crystal, space group, case, method, remark, net spin moment [μB per atom]
rutile MnF2, P42/mnm, -, r2SCANh, in its own antiferromagnetic order, 0.00
monoclinic ordered Ga0.5Al0.5Sb0.8As0.2, "P2, monoclinic", -, r2SCANh, -, 0.00
monoclinic Ti3S4, "C2/m, monoclinic", -, r2SCAN, the magnetic order is undecided, 0.17
monoclinic EuUBr6, "C2/c, monoclinic", -, r2SCAN+rVV10, -, 0.28
orthorhombic Cu3Be2O5, "Pmmm, orthorhombic", -, r2SCAN+U, -, 0.00
trigonal Tb11CdCoGe8Si3O40F2, "P-3m1, trigonal", -, r2SCAN, 4f moments left out, 0.00
hexagonal W3VSe8, "P-6m2, hexagonal", -1.6% biaxial strain in the (10-10) plane, MS0, -, 0.08
Zr4FeCu3, Pmmm, -, r2SCAN, -, 0.13
orthorhombic Rb5RuO4F2, "Amm2, orthorhombic", -, r2SCAN, -, 0.00
tetragonal Ba3In2O5F2, "I4/mmm, tetragonal", -, HSE06, -, 0.00
tetragonal RuFe2ZnC, "P4/mmm, tetragonal", "+3.6% uniaxial strain along [001], other dimensions held", r2SCAN, -, 0.92
BaGa4O7, C2/c, -, r2SCAN, -, 0.00